B2 VTc(111) surface, terminated by half a layer of Tc over V; DFT-r2SCAN; γ_surf 3.49 J m-2
Cd(SeH)Br (space group C2/m); r2SCAN+rVV10; 4p-projected electron count per Br site in the occupied bands 5.6; VBM-referenced center of mass of the occupied Br 4p partial DOS -1.87 eV
Y4Cu2ZnGa (space group R-3m); PET-OMat-S (machine-learned potential); isotropic shear modulus μ (Hill approximation) 29.25 GPa; E_Hill 76.01 GPa; elastic constant C11 108.3 GPa; elastic constant C12 44.30 GPa; elastic constant C13 37.93 GPa; elastic constant C33 111.3 GPa
CuMnCr4S8 (space group F-43m); DFT-HSE06; calculated energy gap for one spin direction 2.55 eV
MgFe3Ru3P4 (space group P-6m2); DFT-r2SCAN; average QTAIM charge of Mg 1.66 e; average QTAIM charge of Fe 0.60 e; average QTAIM charge of Ru -0.28 e; average QTAIM charge of P -0.65 e
mullite-type Bi2Fe4O9; RPBE; E_f -1.16 eV per atom
Mg2Ir (space group Cmcm); DFT-r2SCAN; reflectance at 450 nm 46 %; reflectance at 550 nm 55 %; reflectance at 633 nm 57 %; reflectance at 650 nm 57 %
La6Zn5Si (space group Cmmm); DFT-r2SCAN (remark: metallic, and in good metals electrons carry most of the heat); Pugh ratio (K/G) 1.94; longitudinal wave velocity 3.74 km s⁻¹; transverse acoustic velocity 2.07 km s⁻¹; average speed of sound 2.30 km s⁻¹; Debye temperature T_D 230 K; minimum phonon thermal conductivity 0.49 W/m·K
CsK2Bi (space group Fm-3m); PET-OMAD-S (machine-learned potential); min. optical phonon freq. at Γ (imag. as negative) 43.38 cm⁻¹
gunningite (ZnSO4·H2O), (010)-oriented surface, terminated by 2 O over 2 H, from the bulk band edges; DFT-HSE06; surface ionisation energy 9.47 eV
Ag4AuSn (space group C2), uniaxial [001] strain of -2.4%; PET-MAD-S 1.6 (machine-learned potential); mean atomic volume 18.2 A^3/atom
ScPdAl (space group Pnma); DFT-r2SCAN; magnitude of e²qQ/h at the Pd site 205 MHz; frequency of the uppermost Pd NQR line 57.6 MHz; V_zz at the Al nucleus 1.53 ×10²¹ V/m²; Al quadrupolar asymmetry parameter η_Q 0.80; magnitude of e²qQ/h at the Al site 5.41 MHz; frequency of the uppermost Al NQR line 1.48 MHz
Ca2Zn3Ge (space group Pmc21); DFT-r2SCAN; E_f -0.46 eV per atom
a-SrTiO3, Nb substituting for Ti (Nb_{Ti}), mean value for the sites sampled; DFT-HSE06 (remark: this method failed its lab check; a learned potential made the glass); trap level E_t − E_v (0/+) 3.97 eV; trap depth E_c − E_t (0/+) 0.84 eV
Sc2CrRu5B2 (space group P4/mbm); DFT-r2SCAN; plasma energy 3.44 eV; root-mean-square Fermi velocity 3.05 ×10⁵ m/s; ρ_0 × λ 13.7 ×10⁻¹⁶ Ω m²; lowest plasma frequency ω_p 2.39 eV; maximum plasma frequency 4.90 eV; best-axis ρλ 7.15 ×10⁻¹⁶ Ω m²
TiAs (space group P-6m2), (0001)-plane biaxial strain: -1%; DFT-r2SCAN; lattice strain perpendicular to the (0001) planes 0.638 %